Simulation summary

Crystal, Space group, Case, Functional, Remark, Calculated E_gap [eV], expt.
LiBiS2, No. 141, -, HSE06 with spin-orbit coupling, -, 0.12, -
Cs2SiAs2, No. 72, -, HSE06, -, 1.78, -
ReCr5, No. 65, -, r2SCAN, -, 0.00, -
YSi2NbO8, I-4m2, -, HSE06, -, 4.24, -
K2(N3)I, No. 127, -, r2SCAN, -, 4.59, -
C9H16N2O3, No. 2, -, r2SCAN+rVV10, -, 4.13, -
Cu3Ti-type Cu3Sn, -, +1.6% (001) biaxial strain, HSE06, -, 0.00, "unstrained Cu3Sn (phase not stated): band gap = 0 eV (a metal, no gap)"
bcc Ar, No. 229, -, MN15, -, 11.24, "Ar (solid, Fm-3m): band gap = 14.16 eV (4.2 K, exciton absorption series limit)"
FeSi2, No. 64, "(010) in-plane biaxial strain of -3%, no out-of-plane cell relaxation", DSH, -, 1.59, "unstrained FeSi2 (β, Cmce): band gap = 0.87 eV (pseudo-direct, approximate)"
Ba3Ta2O8, No. 166, -, HSE06, -, 6.06, -
MgAlGaO4, No. 74, -, HSE06, -, 5.30, -
BiInS2, No. 11, -, HSE06, without spin-orbit coupling, 0.23, -